Computed values

With r2SCAN, we obtain for rhombohedral BaAcS$_{2}$ [R$\bar{3}$m, No. 166] a unit cell volume (hexagonal axes, 12 atoms) of 364.7 Å³.

Calculations on tetragonal Sn$_{3}$Cd$_{3}$Se$_{5}$Te [P4mm, No. 99] with PET-OMAD-S (machine-learned potential) yield a unit cell volume (Z = 1) of 301.6 Å³.

Calculations on trigonal RbNaMoF$_{6}$ [P312, No. 149] with LDA yield a unit cell volume of 154.3 Å³, a number of atoms in the cell of 9 and a volume per atom of 17.15 Å³.

With revTPSS, we obtain for TbB4 [P4/mbm] a unit cell volume (20 atoms) of 200.4 Å³.

With EAM (force field), we obtain for orthorhombic NiCu$_{2}$ [Immm, No. 71] a unit cell volume of 70.02 Å³ and a number of atoms in the cell of 6.

Calculations on hexagonal Ti$_{4}$SiN$_{3}$ [P6$_{3}$/mmc, No. 194] with r2SCAN yield a unit cell volume of 174.2 Å³ and a number of atoms in the cell of 16.

With PBEsol, we obtain for antifluorite Na$_{2}$Te a unit cell volume (12 atoms) of 381.4 Å³.

Calculations on tetragonal PbZrO$_{4}$ [P$\bar{4}$2$_{1}$m, No. 113] with r2SCAN yield a unit cell volume (12 atoms) of 148.8 Å³ and a volume per atom of 12.40 Å³.

With r2SCAN, we obtain for trigonal Y$_{2}$O [P$\bar{3}$m1, No. 164] a unit cell volume (Z = 1) of 61.79 Å³.

Calculations on InGa4As3Sb2 [R3m] with PET-OMAD-S (machine-learned potential) yield a unit cell volume (hexagonal axes, 30 atoms) of 784.0 Å³.

With r2SCAN, we obtain for MnBr3 [C2/m] a unit cell volume of 470.6 Å³, a number of atoms in the cell of 16 and a volume per atom of 29.41 Å³.

With rigid-ion Morse (force field), we obtain for Mg2ZnSiO5 [Cmme] a unit cell volume (36 atoms) of 381.5 Å³.